{"formula": "C7H4N3OTl", "sg": "P-1, No. 2", "case": "hole transport", "xc": "r2SCAN + SOC", "remark": "The holes are so heavy that they may hop rather than move in bands, which the calculation assumes", "thermopower at 900 K for a doping level of 1e+18 cm⁻³ [uV/K]": 748, "thermopower at 900 K for a doping level of 1e+19 cm⁻³ [uV/K]": 550, "thermopower at 900 K for a doping level of 1e+20 cm⁻³ [uV/K]": 351, "thermopower at 900 K for a doping level of 1e+21 cm⁻³ [uV/K]": 147}
{"formula": "Lu2BaO4", "sg": "Fd-3m, No. 227", "case": "hole transport", "xc": "HSE06 + SOC", "thermopower at 900 K for a doping level of 1e+18 cm⁻³ [uV/K]": 809, "thermopower at 900 K for a doping level of 1e+19 cm⁻³ [uV/K]": 611, "thermopower at 900 K for a doping level of 1e+20 cm⁻³ [uV/K]": 413, "thermopower at 900 K for a doping level of 1e+21 cm⁻³ [uV/K]": 216}
{"formula": "CsHS2O6F2", "sg": "C2/c", "case": "electrons", "xc": "HSE06 + SOC", "thermopower at 900 K for a doping level of 1e+18 cm⁻³ [uV/K]": -560, "thermopower at 900 K for a doping level of 1e+19 cm⁻³ [uV/K]": -362, "thermopower at 900 K for a doping level of 1e+20 cm⁻³ [uV/K]": -177}
{"formula": "Ba3Mg2Sb4", "sg": "C2/m", "case": "holes", "xc": "r2SCAN + SOC", "remark": "The undoped crystal's own electrons and holes change the coefficient by 10 μV/K or more up to 10²⁰ per cm³ at 300 K, up to 10²⁰ at 600 K and up to 10²⁰ at 900 K, and the second set's often at heavier doping and lower temperature too. Those values, of which some even have their sign reversed, hang on the overlap, and on giving electrons and holes the same relaxation time. r2SCAN can close a real gap. HSE06 gives these bands no gap", "thermopower at 900 K for a doping level of 1e+18 cm⁻³ [uV/K]": -28, "thermopower at 900 K for a doping level of 1e+19 cm⁻³ [uV/K]": -26, "thermopower at 900 K for a doping level of 1e+21 cm⁻³ [uV/K]": 42}
{"formula": "Nb3PbS6", "sg": "P63/mcm, No. 193", "case": "hole transport", "xc": "HSE06 + SOC", "thermopower at 900 K for a doping level of 1e+18 cm⁻³ [uV/K]": 34, "thermopower at 900 K for a doping level of 1e+19 cm⁻³ [uV/K]": 34, "thermopower at 900 K for a doping level of 1e+20 cm⁻³ [uV/K]": 33, "thermopower at 900 K for a doping level of 1e+21 cm⁻³ [uV/K]": 26}
{"formula": "matlockite-type BaClF", "case": "electrons as charge carriers", "xc": "HSE06 + SOC", "thermopower at 900 K for a doping level of 1e+18 cm⁻³ [uV/K]": -564, "thermopower at 900 K for a doping level of 1e+19 cm⁻³ [uV/K]": -366, "thermopower at 900 K for a doping level of 1e+20 cm⁻³ [uV/K]": -179}
{"formula": "VZn2BiO6", "sg": "P-1, No. 2", "case": "electrons as charge carriers", "xc": "HSE06 + SOC", "thermopower at 900 K for a doping level of 1e+18 cm⁻³ [uV/K]": -811, "thermopower at 900 K for a doping level of 1e+19 cm⁻³ [uV/K]": -612, "thermopower at 900 K for a doping level of 1e+20 cm⁻³ [uV/K]": -414, "thermopower at 900 K for a doping level of 1e+21 cm⁻³ [uV/K]": -214}
{"formula": "Sc2S3O12", "sg": "R-3c, No. 167", "case": "electrons as charge carriers", "xc": "r2SCAN + SOC", "remark": "The electrons are so heavy that they may hop rather than move in bands, which the calculation assumes", "thermopower at 900 K for a doping level of 1e+18 cm⁻³ [uV/K]": -878, "thermopower at 900 K for a doping level of 1e+19 cm⁻³ [uV/K]": -680, "thermopower at 900 K for a doping level of 1e+20 cm⁻³ [uV/K]": -482, "thermopower at 900 K for a doping level of 1e+21 cm⁻³ [uV/K]": -285}